crystal	space group	functional	result
PtPd₈Sn₂	#71	GGA-PBEsol	volume of the conventional unit cell (Z = 2) 353.1 Å³
Rb₂SrCd₂O₄	#12	OFR2	cell volume 353.4 Å³; number of atoms in the cell 18
gamma-Ca₂SiO₄	#62	r²SCAN	cell volume (28 atoms) 383.9 Å³; volume per atom 13.71 Å³
Hg₂SeTe	#122	DFT-LDA	unit cell volume (16 atoms) 490.8 Å³
Ni₆PbO₈	#87	PBE+U	unit cell volume (30 atoms) 422.4 Å³
Tl₄MnPu₃O₁₂	#229	r²SCAN+U	cell volume 615.2 Å³; number of atoms in the cell 40
CuAuAgSn₂	#156	PET-OMat-S (machine-learned potential)	volume of the conventional unit cell 105.2 Å³; number of formula units Z 1
K₂SiO₃	#14	vdW-DF2	unit-cell volume 1256 Å³; number of formula units Z 12; volume per atom 17.45 Å³
Ga₂O₃	#58	PET-MAD-S 1.6 (machine-learned potential)	unit cell volume 144.3 Å³; number of atoms in the cell 10
Ru₈Si	#139	MACE-MPA-0 (machine-learned potential)	unit cell volume 249.0 Å³; number of atoms in the cell 18
CuTe	#225	GGA-PBEsol	cell volume (Z = 4) 157.1 Å³
MgRh₄Zn₂Sn	#166	r²SCAN	cell volume V (hexagonal axes) 346.8 Å³; number of formula units Z 3; volume per atom 14.45 Å³
V₇Au	#139	r²SCAN	volume of the conventional unit cell 218.2 Å³; number of atoms in the cell 16; volume per atom 13.64 Å³
K₃NaLuTaO₆	#5	r²SCANh	unit cell volume (24 atoms) 345.4 Å³
beta-Y2Si2O7	C2/m	r²SCAN	volume of the unit cell 286.9 Å³; number of atoms in the cell 22; volume per atom 13.04 Å³
Hf₄AuIn	#123	r²SCAN	volume of the unit cell (Z = 1) 127.3 Å³; volume per atom 21.22 Å³
V₃Cr₃C	#227	r²SCAN	cell volume 1282 Å³; number of atoms in the cell 112
CaMn₃Ge	#8	r²SCAN	cell volume V 196.1 Å³; number of formula units Z 2
HfCoPt₆	#123	r²SCAN	unit-cell volume 122.8 Å³; number of formula units Z 1
MoS₃	#74	PET-OMAD-S (machine-learned potential)	cell volume (Z = 4) 295.9 Å³
BiSnTe	P-3m1	r²SCAN+rVV10	unit-cell volume 205.3 Å³; number of formula units Z 2
MoP2	Cmc21	r²SCAN	cell volume V (12 atoms) 177.1 Å³
BaPt₃Al₂	#191	r²SCAN	cell volume 114.1 Å³; number of atoms in the cell 6
Sn3SSe2	P-3m1	GGA-PBEsol	cell volume V (Z = 1) 151.9 Å³